According to OFR2, rhombohedral AuPt2Sn4 [No. 166] has a volume of the unit cell (hexagonal axes) of 456.4 Å³ and a number of atoms in the cell of 21.

According to PBE, cubic PtSiTi [No. 216] has a volume of the unit cell of 205.3 Å³, a number of formula units Z of 4 and a volume per atom of 17.11 Å³.